Computed values

formula	symmetry	functional	largest atomic moment [μB]	magnetisation [T]	size of the spin polarisation at Fermi level [%]	lead of parallel spins over the best other order [meV per magnetic atom]
MnThGe	P4/nmm, tetragonal	r²SCAN	3.71	0.00	0.0	-141